1. TiPdZn₆ (space group #38): r2SCAN meta-GGA shear modulus G 39.2 GPa, modulus of elasticity 105 GPa, Poisson's ratio 0.35, ρ 7.92 g cm⁻³, bulk modulus of elasticity 113 GPa, A_U 1.9